rVV10 predicts that C13H10N4S5 (space group C2) has a unit cell volume (64 atoms) of 784.6 Å³ and a volume per atom of 12.26 Å³.
SevenNet-0 (machine-learned potential) predicts that Pt6CuTa (space group P4/mmm) has a volume of the unit cell of 123.7 Å³, a number of formula units Z of 1 and a volume per atom of 15.47 Å³.
N12 predicts that Al2Ga5In3As2Sb8 (space group Pm) has a unit cell volume of 583.7 Å³, a number of formula units Z of 1 and a volume per atom of 29.19 Å³.
LDA gives Ga3PAs2 (space group Imm2) a cell volume of 256.0 Å³ and a number of formula units Z of 2.
r2SCAN predicts that CaOs2Si2 (space group I4/mmm) has a unit cell volume (Z = 2) of 169.6 Å³.
AM05 predicts that FeCo2Sn3 (space group Cmmm) has a cell volume V (12 atoms) of 198.1 Å³.
r²SCAN+D3(BJ) gives TaNb2ZrS8 (space group P3m1) a volume of the unit cell (12 atoms) of 243.8 Å³.
MS2 gives Ge5STe4 (space group R-3m) a unit cell volume (hexagonal axes) of 724.6 Å³ and a number of formula units Z of 3.
r2SCAN gives Zn3N2 (trizinc dinitride) (space group C2/m) a volume of the unit cell of 247.6 Å³, a number of formula units Z of 4 and a volume per atom of 12.38 Å³.
r2SCAN predicts that Sr3O2 (space group I4/mmm) has a conventional cell volume (10 atoms) of 222.6 Å³.
Tersoff (force field) predicts that wurtzite gallium mononitride has a unit cell volume (Z = 2) of 45.52 Å³.
r2SCAN predicts that Co2NdAsN (space group Cmcm) has a unit cell volume (Z = 4) of 281.4 Å³.
LDA predicts that beta-caesium chloride has a unit cell volume of 304.7 Å³ and a number of formula units Z of 4.
r2SCAN gives CdBa2P2 (space group Ibam) a volume of the unit cell of 616.8 Å³, a number of atoms in the cell of 20 and a volume per atom of 30.84 Å³.
rev-vdW-DF2 gives SnHgS2 (space group R3m) a unit cell volume (hexagonal axes, 12 atoms) of 314.9 Å³.
r²SCANh predicts that CdMn3S4 (space group P3m1) has a volume of the conventional unit cell (Z = 1) of 182.1 Å³.
HSEsol gives Al2Ag2SeS3 (space group C2) a cell volume of 342.9 Å³ and a number of formula units Z of 2.
LDA gives Nb2TaTiGe2 (space group P4mm) a unit cell volume (Z = 1) of 98.29 Å³.
SevenNet-l3i5 (machine-learned potential) predicts that Ni4Mn3Al (space group Im-3m) has a unit-cell volume of 196.1 Å³ and a number of formula units Z of 2.
PET-OMat-S (machine-learned potential) gives B6P (boron subphosphide) (space group R-3m) a volume of the unit cell (hexagonal axes, 42 atoms) of 368.1 Å³.
HSE06+D3 gives HgHSO4 (space group P21/c) a unit cell volume of 396.8 Å³, a number of atoms in the cell of 28 and a volume per atom of 14.17 Å³.
vdW-DF-cx predicts that Cu (space group Fm-3m) has a cell volume V of 45.93 Å³ and a number of atoms in the cell of 4.
PBE gives Sr2Pb2Bi3Cl3 (space group Cm) a volume of the unit cell of 699.7 Å³ and a number of atoms in the cell of 20.
PBEsol predicts that rock-salt SnSe (space group Fm-3m) has a conventional cell volume of 209.7 Å³ and a number of atoms in the cell of 8.